Al2Se3 in Cc; r²SCAN+rVV10; density 3.89 g/cm3; signed distance to the hull of all other phases (positive above) 5 meV atom⁻¹; atomization energy per atom 4.11 eV atom⁻¹; vs measured: density 3.91 g/cm³ (monoclinic); Al2Se3 (phase not stated): cohesive energy 3.93 eV per atom (heats of formation)
tetragonal rhenium nitride tetrachloride in I4; rev-vdW-DF2; density 4.18 g/cm3; signed distance to the hull of all other phases (positive above) 79 meV atom⁻¹
hexagonal niobium carbide in P63/mmc; DFT (r2SCAN); density 7.34 g/cm3; signed distance to the hull of all other phases (positive above) 384 meV atom⁻¹; atomization energy per atom 7.28 eV atom⁻¹; total DOS at the Fermi energy 0.42 per eV per atom; vs measured: NbC (B1 (rock salt), Fm-3m): density 7.78 g/cm³; NbC (Fm-3m): cohesive energy 384 kcal/mol
Mg5Sn3 in P4/nmm; DFT (r2SCAN); density 3.92 g/cm3; signed distance to the hull of all other phases (positive above) 56 meV atom⁻¹; atomization energy per atom 2.48 eV atom⁻¹; total DOS at the Fermi energy 0.21 per eV per atom
hexagonal PrNiGe in P63/mmc; DFT-PBE; density 7.22 g/cm3; signed distance to the hull of all other phases (positive above) 21 meV atom⁻¹; total DOS at the Fermi energy 1.13 per eV per atom
rhombohedral calcium nitride chloride in R-3m; DFT (r2SCAN); density 2.84 g/cm3; signed distance to the hull of all other phases (positive above) -135 meV atom⁻¹; atomization energy per atom 4.39 eV atom⁻¹
tetragonal CsGaH4 in P42/nmc; DFT (r2SCAN); density 2.84 g/cm3; signed distance to the hull of all other phases (positive above) -32 meV atom⁻¹; atomization energy per atom 2.42 eV atom⁻¹
hexagonal potassium tetrafluoroaluminate in P-62m; DFT (r2SCAN); density 2.87 g/cm3; signed distance to the hull of all other phases (positive above) 22 meV atom⁻¹; atomization energy per atom 4.96 eV atom⁻¹
tetragonal AcZnAsO in P4/nmm; DFT (r2SCAN); density 7.80 g/cm3; signed distance to the hull of all other phases (positive above) -151 meV atom⁻¹; atomization energy per atom 4.75 eV atom⁻¹
tetragonal Hg2PI in P-4m2; DFT (r2SCAN); density 7.17 g/cm3; signed distance to the hull of all other phases (positive above) 94 meV atom⁻¹; atomization energy per atom 1.50 eV atom⁻¹
cubic Mg2RuH6 in Fm-3m; DFT (r2SCAN); density 3.59 g/cm3; signed distance to the hull of all other phases (positive above) -94 meV atom⁻¹; atomization energy per atom 3.04 eV atom⁻¹
β-silicon nitride; DFT (r2SCAN); density 3.20 g/cm3; signed distance to the hull of all other phases (positive above) -500 meV atom⁻¹; atomization energy per atom 6.02 eV atom⁻¹; vs measured: density 3190 kg/m³ (β, theoretical pore-free density); Si3N4 (hexagonal): cohesive energy 5.93 eV per atom (atomization energy from thermochemical data at 298 K)
tetragonal NdNi2O4 in I41/a; DFT-PBE; density 6.72 g/cm3; signed distance to the hull of all other phases (positive above) -26 meV atom⁻¹; total DOS at the Fermi energy 0.58 per eV per atom
CaMg3Mn2N4 in P3m1; DFT (r2SCAN); density 3.84 g/cm3; atomization energy per atom 4.02 eV atom⁻¹
SrYSn6 in P4/mmm; DFT-PBE; density 6.70 g/cm3; signed distance to the hull of all other phases (positive above) 9 meV atom⁻¹; atomization energy per atom 3.52 eV atom⁻¹; total DOS at the Fermi energy 0.49 per eV per atom
tetragonal potassium orthovanadate in I-42m; DFT (r2SCAN); density 2.60 g/cm3; atomization energy per atom 4.64 eV atom⁻¹
hexagonal NbMoBe4C4 in P63/mmc; DFT (r2SCAN); density 5.44 g/cm3; atomization energy per atom 6.07 eV atom⁻¹; total DOS at the Fermi energy 0.15 per eV per atom
orthorhombic barium yttrium oxide in Cmcm; DFT (r2SCAN); density 5.69 g/cm3; atomization energy per atom 6.63 eV atom⁻¹
orthorhombic LiIrF4 in P21212; r²SCAN+U; density 6.77 g/cm3; signed distance to the hull of all other phases (positive above) 50 meV atom⁻¹
NaAsTe2 in R-3m; r²SCAN+rVV10; density 5.21 g/cm3; atomization energy per atom 2.71 eV atom⁻¹
Na2Fe3O6 in C2/m; r²SCAN+U+rVV10; density 4.12 g/cm3; signed distance to the hull of all other phases (positive above) 55 meV atom⁻¹
trigonal BaMgSbBr in P-3m1; r²SCAN+rVV10; density 4.25 g/cm3; signed distance to the hull of all other phases (positive above) 62 meV atom⁻¹; atomization energy per atom 3.58 eV atom⁻¹
Dy2MgGe2 in P4/mbm; DFT (r2SCAN); density 7.43 g/cm3; signed distance to the hull of all other phases (positive above) -36 meV atom⁻¹; total DOS at the Fermi energy 0.25 per eV per atom
rhombohedral HfTi2InB2 in R3m; DFT-PBE; density 7.73 g/cm3; signed distance to the hull of all other phases (positive above) 52 meV atom⁻¹; atomization energy per atom 5.86 eV atom⁻¹; total DOS at the Fermi energy 0.53 per eV per atom
monoclinic Cd2FeO4 in P21/c; r²SCAN+U; density 6.96 g/cm3; signed distance to the hull of all other phases (positive above) 48 meV atom⁻¹
UCoC2 in Amm2, no spin; DFT (r2SCAN); density 11.40 g/cm3; atomization energy per atom 6.36 eV atom⁻¹; total DOS at the Fermi energy 2.305 per eV per atom
Sb2SeI in R-3m; rev-vdW-DF2; density 5.74 g/cm3; signed distance to the hull of all other phases (positive above) 27 meV atom⁻¹; total DOS at the Fermi energy 0.01 per eV per atom
cotunnite-type strontium hydride; DFT (r2SCAN); density 3.34 g/cm3; signed distance to the hull of all other phases (positive above) -573 meV atom⁻¹; atomization energy per atom 2.82 eV atom⁻¹; vs measured: density 3.27 g/cm³ (distorted PbCl2 type), cohesive energy 2.69 eV per atom
orthorhombic WCr2RuRh6 in Amm2; DFT (r2SCAN); density 12.16 g/cm3; atomization energy per atom 5.50 eV atom⁻¹; total DOS at the Fermi energy 0.935 per eV per atom
triclinic Si3H7O2(OH) in P1; r²SCAN+D4; density 1.39 g/cm3
tetragonal CsK2PdH3 in P4/mmm; DFT (r2SCAN); density 3.29 g/cm3; atomization energy per atom 2.22 eV atom⁻¹
ZrRuSb in P-62m, no spin; DFT (r2SCAN); density 9.11 g/cm3; atomization energy per atom 5.46 eV atom⁻¹; total DOS at the Fermi energy 0.455 per eV per atom